Sr2Nb2O7 [#63]; r2SCAN; mean Bader basin volume (Sr) 16.8 Å³; mean Bader basin volume (Nb) 9.0 Å³; mean Bader basin volume (O) 14.6 Å³
Ba6Y3Cu9O20 [#47]; r2SCAN; mean Bader basin volume (Ba) 22.4 Å³; mean Bader basin volume (Y) 11.8 Å³; mean Bader basin volume (Cu) 11.5 Å³; mean Bader basin volume (O) 12.4 Å³
Sc2CrF8 [#12]; r2SCAN+U; mean Bader basin volume (Sc) 8.1 Å³; mean Bader basin volume (Cr) 10.9 Å³; mean Bader basin volume (F) 14.1 Å³
CsPbScTe3 [P21/m]; r2SCAN+rVV10; mean Bader basin volume (Cs) 40.3 Å³; mean Bader basin volume (Pb) 30.5 Å³; mean Bader basin volume (Sc) 12.1 Å³; mean Bader basin volume (Te) 47.4 Å³
rhombohedral PbNb2O6 [R3m]; r2SCAN; mean Bader basin volume (Pb) 23.6 Å³; mean Bader basin volume (Nb) 9.1 Å³; mean Bader basin volume (O) 13.7 Å³
Sc5S6 [#12]; r2SCAN; mean Bader basin volume (Sc) 10.4 Å³; mean Bader basin volume (S) 26.2 Å³
Tl2PbGeS4 [#14]; r2SCAN+rVV10; mean Bader basin volume (Tl) 29.9 Å³; mean Bader basin volume (Pb) 25.1 Å³; mean Bader basin volume (Ge) 12.2 Å³; mean Bader basin volume (S) 28.4 Å³
CaV2O4 [#70]; r2SCAN+U; mean Bader basin volume (Ca) 12.8 Å³; mean Bader basin volume (V) 8.4 Å³; mean Bader basin volume (O) 13.6 Å³